Computed values

VCrB (space group Cmcm) by r2SCAN+SOC -> magneto-crystalline anisotropy energy density K_MCA 0.29 MJ/m³, magneto-crystalline anisotropy energy E_MCA 0.027 meV per magnetic atom
ScTi2Ni9 (space group P4/mmm) by DFT (r2SCAN) -> CIELAB lightness 85, color coordinate a* 2, yellowness (b*) 0.00, chroma C* 2
MgLaLuO4 (space group Aem2), at 4 GPa by HSE06@PBE -> calculated minimum vertical band gap 5.930 eV
Ge2Se3 (space group R-3) by hybrid DFT (HSE06) (remark: doubtful: it includes the strain energy of another functional's geometry) -> formation enthalpy 0.0 eV/atom
NpRh2Ge2 (space group I4/mmm) by MACE-MPA-0 (machine-learned potential) -> V/N 18 Å³ per atom
Y2ZrInC (space group P4/mmm) by DFT (r2SCAN) -> Drude plasma frequency 2.99 eV, √⟨v_F²⟩ 4.25 ×10⁵ m/s, bulk resistivity × electron mean free path 23.8 ×10⁻¹⁶ Ω m², smallest principal plasma frequency 2.88 eV, maximum plasma energy ħω_p 3.19 eV, ρλ along the most favorable axis 21.3 ×10⁻¹⁶ Ω m²
ZnSiAsP (space group Cc), for T = 600 K by DFT (r2SCAN) -> lattice thermal conductivity κL of an individual 100 nm crystallite along the a axis 4.5 W/mK, single-grain lattice thermal conductivity κl (b axis, 100 nm grain) 4.2 W/mK, grain-interior phonon thermal conductivity parallel to c at 100 nm grain size 4.5 W/mK
Fe3Pt12Ga (space group P4/mmm) by DFT (r2SCAN) -> Ga-site Vzz 0.31 ×10²¹ V/m², EFG asymmetry parameter η at the Ga site 0.85, modulus of the gallium nuclear quadrupole coupling e²Qq/h 1.29 MHz, highest Ga NQR frequency 0.716 MHz
MgHfPd6 (space group P4/mmm) by DFT (r2SCAN) -> bare Drude plasma energy 4.92 eV, lowest unscreened intraband plasma energy over electric-field directions 4.40 eV, absorptance averaged over the solar spectrum in the opaque limit 44 %, visible transmittance T_vis at a film thickness of 10 nm 12 %, spectral width of the indefinite-permittivity range 0.00 eV, average imaginary part of the interband relative permittivity (800–2500 nm) 14
La8CoRh5 (space group I-4) by DFT (r2SCAN) -> La 5d electron count per atom (filled states) 2.1, normalized first moment of the occupied La 5d projected density of states about EF -2.00 eV, La 4f electron count per atom (filled states) 0.2, normalized first moment of the occupied La 4f projected density of states about EF -1.76 eV, Co 3d electron count per atom (filled states) 8.0, normalized first moment of the occupied Co 3d projected density of states about EF -1.11 eV
VN (space group I41md) by r2SCAN+SOC -> spin-splitting energy ΔE (VB) 45 meV, conduction-band spin splitting 15 meV
CsRb3Os2O8 (space group P-3m1) by hybrid DFT (HSE06) -> calculated minimum direct band gap 2.55 eV
FeNi14Sb (space group P4/mmm) by DFT (r2SCAN) -> average partial charge on iron by Bader partitioning 0.54 e, average partial charge on nickel by Bader partitioning -0.06 e, average partial charge on antimony by Bader partitioning 0.36 e
Ba2PbTeO6 (space group C2/m) by DFT (r2SCAN) -> splitting of the top two valence bands 1.03 eV
Sc3ZnO (space group Pm-3m), neutral Ar interstitial, 40-atom cell by DFT (r2SCAN) -> maximum atomic displacement in the host lattice 0.628 angstrom
CsAg2YCl6 (space group R-3) by DFT (r2SCAN) -> calculated band-gap energy 3.7 eV
amorphous Zn0.65Mg0.21Ga0.07W0.07O1.175 by r2SCAN+rVV10 (remark: a learned potential made the glass) -> high-frequency dielectric constant ε∞ 3.90, total static dielectric constant 12.9
Sr6Nb2O11 (space group P1) by DFT (r2SCAN) -> bulk modulus divided by modulus of rigidity 2.01, P-wave velocity VP 5.72 km s⁻¹, vt 3.13 km s⁻¹, Debye sound velocity vD 3.49 km s⁻¹, Debye temperature 417 K, minimum lattice thermal conductivity κ_min 1.1 W/mK
C32H40Cl4N2Pd (space group P-1) by r2SCAN+rVV10 -> V/N 10 Å³ per atom
Sc5Ga3Al (space group P6_3/mcm) by DFT (r2SCAN) -> magnetic moment per atom 0.1 μ_B/atom
cubic SrTiO3 (space group Pm-3m), Te substituting for Ti, 1 in 7 by DFT (PBEsol) -> energy of substitution 8.0 eV
Cs2WOF5 (space group I4mm) by r2SCAN+U -> in-plane (ab) electron effective mass 9.0 m₀, electron effective mass me* along the c direction 9.8 m₀
Sr2MgAs2 (space group Cmc2_1), H_i by hybrid DFT (HSE06) -> trap level Et − Ev (+1/−1) 0.88 eV, trap depth Ec − Et (+1/−1) 0.97 eV
W2O3(PO4)2 (space group Pnma), H_i by r2SCAN with HSE06 band edges (remark: further charges may be stable) -> trap level Et − Ev (+1/0) 3.08 eV, trap depth Ec − Et (+1/0) 0.88 eV